DFT results

According to r²SCAN, rhombohedral HfInS2 [No. 166] has an imaginary part of the dielectric constant due to interband transitions at 0.5 eV of 20, an imaginary part of the dielectric constant due to interband transitions at 0.75 eV of 25, an imaginary part of the dielectric constant due to interband transitions at 1 eV of 14, an imaginary part of the dielectric constant due to interband transitions at 1.25 eV of 6.9, an imaginary part of the dielectric constant due to interband transitions at 1.5 eV of 4.0 and an imaginary part of the dielectric constant due to interband transitions at 2 eV of 1.9. At the r²SCAN level, orthorhombic Sn2InAg3 [No. 63] shows an imaginary part of the dielectric constant due to interband transitions at 0.5 eV of 98, an imaginary part of the dielectric constant due to interband transitions at 0.75 eV of 60, an imaginary part of the dielectric constant due to interband transitions at 1 eV of 39, an imaginary part of the dielectric constant due to interband transitions at 1.25 eV of 37, an imaginary part of the dielectric constant due to interband transitions at 1.5 eV of 37 and an imaginary part of the dielectric constant due to interband transitions at 2 eV of 19. According to r²SCAN, trigonal Sn2Ga2MgBa [No. 164] has an imaginary part of the dielectric constant due to interband transitions at 0.5 eV of 59, an imaginary part of the dielectric constant due to interband transitions at 0.75 eV of 45, an imaginary part of the dielectric constant due to interband transitions at 1 eV of 36, an imaginary part of the dielectric constant due to interband transitions at 1.25 eV of 32, an imaginary part of the dielectric constant due to interband transitions at 1.5 eV of 33 and an imaginary part of the dielectric constant due to interband transitions at 2 eV of 31. According to r²SCAN, hexagonal Ga3AgLa3Ge2 [No. 189] has an imaginary part of the dielectric constant due to interband transitions at 3 eV of 16 and an imaginary part of the dielectric constant due to interband transitions at 5 eV of 6.4. According to r²SCAN, Nb3AuC [Cmcm] has an imaginary part of the dielectric constant due to interband transitions at 3 eV of 16 and an imaginary part of the dielectric constant due to interband transitions at 5 eV of 11. At the r²SCAN level, orthorhombic Pd3Ba2 [No. 64] shows an imaginary part of the dielectric constant due to interband transitions at 3 eV of 14 and an imaginary part of the dielectric constant due to interband transitions at 5 eV of 5.7. At the r²SCAN level, hexagonal CaLi2 shows an imaginary part of the dielectric constant due to interband transitions at 3 eV of 0.72 and an imaginary part of the dielectric constant due to interband transitions at 5 eV of 0.86. At the r²SCAN level, IrCu5Zn6 [Cmmm] shows an imaginary part of the dielectric constant due to interband transitions at 3 eV of 11 and an imaginary part of the dielectric constant due to interband transitions at 5 eV of 7.7. At the r²SCAN level, tetragonal Al4Pt3IrLa2 [No. 115] shows an imaginary part of the dielectric constant due to interband transitions at 3 eV of 8.6 and an imaginary part of the dielectric constant due to interband transitions at 5 eV of 7.8. According to r²SCAN, Ca5AgZn2 [I4/mcm] has an imaginary part of the dielectric constant due to interband transitions at 0.5 eV of 87, an imaginary part of the dielectric constant due to interband transitions at 0.75 eV of 47, an imaginary part of the dielectric constant due to interband transitions at 1 eV of 32, an imaginary part of the dielectric constant due to interband transitions at 1.25 eV of 18, an imaginary part of the dielectric constant due to interband transitions at 1.5 eV of 12 and an imaginary part of the dielectric constant due to interband transitions at 2 eV of 7.0. According to r²SCAN, tetragonal InZrSc2B [No. 123] has an imaginary part of the dielectric constant due to interband transitions at 0.5 eV of 41, an imaginary part of the dielectric constant due to interband transitions at 0.75 eV of 28, an imaginary part of the dielectric constant due to interband transitions at 1 eV of 23, an imaginary part of the dielectric constant due to interband transitions at 1.25 eV of 19, an imaginary part of the dielectric constant due to interband transitions at 1.5 eV of 17 and an imaginary part of the dielectric constant due to interband transitions at 2 eV of 15. According to r²SCAN, tetragonal CuPt2Mg [No. 123] has an imaginary part of the dielectric constant due to interband transitions at 3 eV of 13 and an imaginary part of the dielectric constant due to interband transitions at 5 eV of 6.1. According to r²SCAN, hexagonal RhSc6Te2 [No. 189] has an imaginary part of the dielectric constant due to interband transitions at 3 eV of 12 and an imaginary part of the dielectric constant due to interband transitions at 5 eV of 7.2. According to r2SCAN+U, trigonal Nb2TiSr3O9 [No. 164] has an imaginary part of the dielectric constant due to interband transitions at 3 eV of 0.66 and an imaginary part of the dielectric constant due to interband transitions at 5 eV of 3.4. According to r²SCAN, monoclinic Al4Pt2Ni3 [No. 12] has an imaginary part of the dielectric constant due to interband transitions at 3 eV of 10 and an imaginary part of the dielectric constant due to interband transitions at 5 eV of 7.6. According to r²SCAN, hexagonal Zn6Sr2Ba [No. 191] has an imaginary part of the dielectric constant due to interband transitions at 0.5 eV of 48, an imaginary part of the dielectric constant due to interband transitions at 0.75 eV of 31, an imaginary part of the dielectric constant due to interband transitions at 1 eV of 24, an imaginary part of the dielectric constant due to interband transitions at 1.25 eV of 19, an imaginary part of the dielectric constant due to interband transitions at 1.5 eV of 16 and an imaginary part of the dielectric constant due to interband transitions at 2 eV of 7.2. At the r2SCAN+rVV10 level, Ca6AuSb2 [P-62m] shows an imaginary part of the dielectric constant due to interband transitions at 0.5 eV of 11, an imaginary part of the dielectric constant due to interband transitions at 0.75 eV of 15, an imaginary part of the dielectric constant due to interband transitions at 1 eV of 16, an imaginary part of the dielectric constant due to interband transitions at 1.25 eV of 25, an imaginary part of the dielectric constant due to interband transitions at 1.5 eV of 20 and an imaginary part of the dielectric constant due to interband transitions at 2 eV of 8.8. According to r²SCAN, tetragonal SnGa7Sr2 [No. 115] has an imaginary part of the dielectric constant due to interband transitions at 3 eV of 20 and an imaginary part of the dielectric constant due to interband transitions at 5 eV of 4.8. At the r2SCAN+rVV10 level, tetragonal ordered BaMg0.5Zn0.5Bi2 [No. 119] shows an imaginary part of the dielectric constant due to interband transitions at 0.5 eV of 7.6, an imaginary part of the dielectric constant due to interband transitions at 0.75 eV of 6.6, an imaginary part of the dielectric constant due to interband transitions at 1 eV of 3.6, an imaginary part of the dielectric constant due to interband transitions at 1.25 eV of 2.9, an imaginary part of the dielectric constant due to interband transitions at 1.5 eV of 3.0 and an imaginary part of the dielectric constant due to interband transitions at 2 eV of 6.1. At the r²SCAN level, cubic Bi3LaBa4O12 [No. 229] shows an imaginary part of the dielectric constant due to interband transitions at 3 eV of 2.7 and an imaginary part of the dielectric constant due to interband transitions at 5 eV of 2.1. According to r²SCAN, orthorhombic AuNd2P3 [No. 62] has an imaginary part of the dielectric constant due to interband transitions at 3 eV of 15 and an imaginary part of the dielectric constant due to interband transitions at 5 eV of 9.4. According to r²SCAN, orthorhombic Al2ZrSc [No. 65] has an imaginary part of the dielectric constant due to interband transitions at 3 eV of 13 and an imaginary part of the dielectric constant due to interband transitions at 5 eV of 9.5. According to r²SCAN, tetragonal Ir5ZrP [No. 123] has an imaginary part of the dielectric constant due to interband transitions at 0.5 eV of 52, an imaginary part of the dielectric constant due to interband transitions at 0.75 eV of 58, an imaginary part of the dielectric constant due to interband transitions at 1 eV of 40, an imaginary part of the dielectric constant due to interband transitions at 1.25 eV of 27, an imaginary part of the dielectric constant due to interband transitions at 1.5 eV of 26 and an imaginary part of the dielectric constant due to interband transitions at 2 eV of 17. According to r²SCAN, tetragonal Ni2Mg2Y [No. 139] has an imaginary part of the dielectric constant due to interband transitions at 3 eV of 10 and an imaginary part of the dielectric constant due to interband transitions at 5 eV of 4.2. According to r²SCAN, Au2CuAl [Cm] has an imaginary part of the dielectric constant due to interband transitions at 3 eV of 11 and an imaginary part of the dielectric constant due to interband transitions at 5 eV of 5.6. At the r²SCAN level, trigonal TiAl2Sr3O9 [No. 164] shows an imaginary part of the dielectric constant due to interband transitions at 0.5 eV of 16, an imaginary part of the dielectric constant due to interband transitions at 0.75 eV of 3.9, an imaginary part of the dielectric constant due to interband transitions at 1 eV of 1.1, an imaginary part of the dielectric constant due to interband transitions at 1.25 eV of 0.33, an imaginary part of the dielectric constant due to interband transitions at 1.5 eV of 0.34 and an imaginary part of the dielectric constant due to interband transitions at 2 eV of 0.71. At the r²SCAN level, tetragonal AlPtNiMn [No. 119] shows an imaginary part of the dielectric constant due to interband transitions at 3 eV of 11 and an imaginary part of the dielectric constant due to interband transitions at 5 eV of 7.3. According to r²SCAN, NbNi2Zn [P4/mmm] has an imaginary part of the dielectric constant due to interband transitions at 0.5 eV of 58, an imaginary part of the dielectric constant due to interband transitions at 0.75 eV of 49, an imaginary part of the dielectric constant due to interband transitions at 1 eV of 45, an imaginary part of the dielectric constant due to interband transitions at 1.25 eV of 38, an imaginary part of the dielectric constant due to interband transitions at 1.5 eV of 29 and an imaginary part of the dielectric constant due to interband transitions at 2 eV of 21. According to r²SCAN, tetragonal AgPd5As [No. 123] has an imaginary part of the dielectric constant due to interband transitions at 0.5 eV of 42, an imaginary part of the dielectric constant due to interband transitions at 0.75 eV of 37, an imaginary part of the dielectric constant due to interband transitions at 1 eV of 39, an imaginary part of the dielectric constant due to interband transitions at 1.25 eV of 33, an imaginary part of the dielectric constant due to interband transitions at 1.5 eV of 23 and an imaginary part of the dielectric constant due to interband transitions at 2 eV of 16. At the r²SCAN level, tetragonal AuAgPdFe [No. 99] shows an imaginary part of the dielectric constant due to interband transitions at 3 eV of 11 and an imaginary part of the dielectric constant due to interband transitions at 5 eV of 5.0. At the r²SCAN level, hexagonal AlNiNd [No. 189] shows an imaginary part of the dielectric constant due to interband transitions at 3 eV of 14 and an imaginary part of the dielectric constant due to interband transitions at 5 eV of 7.5. At the r²SCAN level, HoIrIn [P-62m] shows an imaginary part of the dielectric constant due to interband transitions at 0.5 eV of 71, an imaginary part of the dielectric constant due to interband transitions at 0.75 eV of 69, an imaginary part of the dielectric constant due to interband transitions at 1 eV of 36, an imaginary part of the dielectric constant due to interband transitions at 1.25 eV of 28, an imaginary part of the dielectric constant due to interband transitions at 1.5 eV of 25 and an imaginary part of the dielectric constant due to interband transitions at 2 eV of 13.